Calculations on BaMoCoP2 (space group I-4m2) with r2SCAN yield a Drude plasma frequency of 1.85 eV, a vF,rms of 2.00 ×10⁵ m/s, a ρ0λ product of 31.4 ×10⁻¹⁶ Ω m², an ωp,min of 1.11 eV, a ħω_p (max) of 2.13 eV and a ρ × λ (best axis) of 24.6 ×10⁻¹⁶ Ω m². Calculations on La12InSi5 (space group Immm) with r2SCAN yield a Drude plasma frequency of 1.37 eV, a vF,rms of 1.62 ×10⁵ m/s, a ρ0λ product of 46.6 ×10⁻¹⁶ Ω m², an ωp,min of 1.19 eV, a ħω_p (max) of 1.60 eV and a ρ × λ (best axis) of 36.0 ×10⁻¹⁶ Ω m². Calculations on NaCl-type TbSe with r2SCAN yield a Drude plasma frequency of 6.71 eV, a vF,rms of 9.30 ×10⁵ m/s and a ρ0λ product of 10.7 ×10⁻¹⁶ Ω m². With r2SCAN+rVV10, we obtain for In2Sn2Bi (space group I4/mmm) a Drude plasma frequency of 8.08 eV, a vF,rms of 12.5 ×10⁵ m/s, a ρ0λ product of 9.84 ×10⁻¹⁶ Ω m², an ωp,min of 6.84 eV, a ħω_p (max) of 8.63 eV and a ρ × λ (best axis) of 8.65 ×10⁻¹⁶ Ω m². With r2SCAN, we obtain for Zr2Pd3Au (space group P4mm) a Drude plasma frequency of 3.99 eV, a vF,rms of 5.99 ×10⁵ m/s, a ρ0λ product of 19.0 ×10⁻¹⁶ Ω m², an ωp,min of 3.46 eV, a ħω_p (max) of 4.24 eV and a ρ × λ (best axis) of 16.6 ×10⁻¹⁶ Ω m². With r2SCAN, we obtain for Sc4In3Al (space group P4/mmm) a Drude plasma frequency of 3.48 eV, a vF,rms of 4.24 ×10⁵ m/s, a ρ0λ product of 18.7 ×10⁻¹⁶ Ω m², an ωp,min of 3.13 eV, a ħω_p (max) of 3.64 eV and a ρ × λ (best axis) of 17.1 ×10⁻¹⁶ Ω m². Calculations on NiAuF (space group Pmn21) with r2SCAN yield a Drude plasma frequency of 2.49 eV, a vF,rms of 3.51 ×10⁵ m/s, a ρ0λ product of 30.9 ×10⁻¹⁶ Ω m², an ωp,min of 0.78 eV, a ħω_p (max) of 3.62 eV and a ρ × λ (best axis) of 13.8 ×10⁻¹⁶ Ω m². Calculations on Ni2IrZn3 (space group P-3m1) with r2SCAN yield a Drude plasma frequency of 4.69 eV, a vF,rms of 7.40 ×10⁵ m/s, a ρ0λ product of 17.4 ×10⁻¹⁶ Ω m², an ωp,min of 4.24 eV, a ħω_p (max) of 4.90 eV and a ρ × λ (best axis) of 16.2 ×10⁻¹⁶ Ω m². Calculations on Ca2MgRh4Ge3 (space group P-4m2) with r2SCAN yield a Drude plasma frequency of 3.87 eV, a vF,rms of 5.34 ×10⁵ m/s, a ρ0λ product of 18.1 ×10⁻¹⁶ Ω m², an ωp,min of 3.75 eV, a ħω_p (max) of 3.93 eV and a ρ × λ (best axis) of 17.0 ×10⁻¹⁶ Ω m². With r2SCAN, we obtain for Ca2MgRh4Ga3 (space group P-4m2) a Drude plasma frequency of 3.28 eV, a vF,rms of 5.07 ×10⁵ m/s, a ρ0λ product of 24.4 ×10⁻¹⁶ Ω m², an ωp,min of 2.57 eV, a ħω_p (max) of 3.58 eV and a ρ × λ (best axis) of 20.4 ×10⁻¹⁶ Ω m². Calculations on HfTiInN (space group P-3m1) with r2SCAN yield a Drude plasma frequency of 3.13 eV, a vF,rms of 3.69 ×10⁵ m/s, a ρ0λ product of 21.4 ×10⁻¹⁶ Ω m², an ωp,min of 2.26 eV, a ħω_p (max) of 3.48 eV and a ρ × λ (best axis) of 17.2 ×10⁻¹⁶ Ω m². Calculations on YCoIr (space group Imma) with r2SCAN yield a Drude plasma frequency of 3.62 eV, a vF,rms of 3.82 ×10⁵ m/s, a ρ0λ product of 16.2 ×10⁻¹⁶ Ω m², an ωp,min of 3.47 eV, a ħω_p (max) of 3.70 eV and a ρ × λ (best axis) of 16.1 ×10⁻¹⁶ Ω m². With r2SCAN+rVV10, we obtain for Eu2SnBr6 (space group R-3m) a Drude plasma frequency of 0.37 eV, a vF,rms of 1.29 ×10⁵ m/s, a ρ0λ product of 745 ×10⁻¹⁶ Ω m², an ωp,min of 0.04 eV, a ħω_p (max) of 0.45 eV and a ρ × λ (best axis) of 500 ×10⁻¹⁶ Ω m². With r2SCAN, we obtain for BaMg3Zn (space group P2_1/m) a Drude plasma frequency of 3.67 eV, a vF,rms of 4.95 ×10⁵ m/s, a ρ0λ product of 20.3 ×10⁻¹⁶ Ω m², an ωp,min of 3.42 eV, a ħω_p (max) of 3.90 eV and a ρ × λ (best axis) of 19.0 ×10⁻¹⁶ Ω m². With r2SCAN, we obtain for Ta3Nb3Ir2 (space group R32) a Drude plasma frequency of 3.85 eV, a vF,rms of 5.03 ×10⁵ m/s and a ρ0λ product of 17.3 ×10⁻¹⁶ Ω m². With r2SCAN+rVV10, we obtain for Y5RhTe4 (space group I4/mmm) a Drude plasma frequency of 3.18 eV, a vF,rms of 4.88 ×10⁵ m/s, a ρ0λ product of 25.5 ×10⁻¹⁶ Ω m², an ωp,min of 0.91 eV, a ħω_p (max) of 3.84 eV and a ρ × λ (best axis) of 17.6 ×10⁻¹⁶ Ω m². With r2SCAN, we obtain for Cu5Au2Zn4 (space group C2/m) a Drude plasma frequency of 7.65 eV, a vF,rms of 10.5 ×10⁵ m/s, a ρ0λ product of 9.21 ×10⁻¹⁶ Ω m², an ωp,min of 7.19 eV, a ħω_p (max) of 7.96 eV and a ρ × λ (best axis) of 8.67 ×10⁻¹⁶ Ω m². With r2SCAN, we obtain for BaPtGa2 (space group Cmcm) a Drude plasma frequency of 3.77 eV, a vF,rms of 4.98 ×10⁵ m/s, a ρ0λ product of 18.3 ×10⁻¹⁶ Ω m², an ωp,min of 2.97 eV, a ħω_p (max) of 4.30 eV and a ρ × λ (best axis) of 14.2 ×10⁻¹⁶ Ω m². Calculations on Sr2Zn2Al (space group C2/m) with r2SCAN yield a Drude plasma frequency of 3.18 eV, a vF,rms of 4.37 ×10⁵ m/s, a ρ0λ product of 22.5 ×10⁻¹⁶ Ω m², an ωp,min of 2.12 eV, a ħω_p (max) of 3.98 eV and a ρ × λ (best axis) of 14.7 ×10⁻¹⁶ Ω m². With r2SCAN+rVV10, we obtain for Y6SnSb5 (space group C2/m) a Drude plasma frequency of 2.79 eV, a vF,rms of 5.87 ×10⁵ m/s, a ρ0λ product of 39.9 ×10⁻¹⁶ Ω m², an ωp,min of 2.76 eV, a ħω_p (max) of 2.84 eV and a ρ × λ (best axis) of 39.1 ×10⁻¹⁶ Ω m². With r2SCAN, we obtain for NaCu6Se4 (space group R-3m) a Drude plasma frequency of 2.04 eV, a vF,rms of 2.85 ×10⁵ m/s, a ρ0λ product of 35.8 ×10⁻¹⁶ Ω m², an ωp,min of 0.61 eV, a ħω_p (max) of 2.46 eV and a ρ × λ (best axis) of 24.8 ×10⁻¹⁶ Ω m². With r2SCAN, we obtain for VWMo (space group I4mm) a Drude plasma frequency of 6.85 eV, a vF,rms of 8.33 ×10⁵ m/s, a ρ0λ product of 9.04 ×10⁻¹⁶ Ω m², an ωp,min of 6.60 eV, a ħω_p (max) of 6.97 eV and a ρ × λ (best axis) of 8.75 ×10⁻¹⁶ Ω m². With r2SCAN, we obtain for YRuAl (space group Pnma) a Drude plasma frequency of 3.85 eV, a vF,rms of 3.96 ×10⁵ m/s, a ρ0λ product of 14.8 ×10⁻¹⁶ Ω m², an ωp,min of 3.30 eV, a ħω_p (max) of 4.75 eV and a ρ × λ (best axis) of 8.99 ×10⁻¹⁶ Ω m². Calculations on NiAu5Zn4 (space group P4/mmm) with r2SCAN yield a Drude plasma frequency of 7.49 eV, a vF,rms of 10.1 ×10⁵ m/s, a ρ0λ product of 9.31 ×10⁻¹⁶ Ω m², an ωp,min of 7.16 eV, a ħω_p (max) of 7.65 eV and a ρ × λ (best axis) of 8.68 ×10⁻¹⁶ Ω m².